Simulation summary

Ag2ZnSiTe4 (No. 82), temperature: 600, bands: hse06, carriers: electrons, doping: 19
functional: r²SCAN's bands fitted to HSE06's (with spin-orbit coupling)
SOC-included HSE06 gap of the input bands: 1.34 eV